First-principles data

CoCu2SiS4 in I-42m / r²SCAN shifted to the HSE06 gap / calculated onset energy in excess of the band gap Eg 0.32 eV / energy at which direct absorption first reaches 10 per micrometre 2.52 eV / direct absorption coefficient at 589 nm 0.00 per μm / limiting efficiency of a 0.5-micrometre-thick solar cell based on the direct absorption spectrum 13.6 %
ScCs3As2 in Ibam / r²SCAN+rVV10 shifted to the HSE06 gap / calculated onset energy in excess of the band gap Eg 0.43 eV / energy at which direct absorption first reaches 10 per micrometre 2.32 eV / direct absorption coefficient at 589 nm 3.0 per μm / limiting efficiency of a 0.5-micrometre-thick solar cell based on the direct absorption spectrum 19.2 %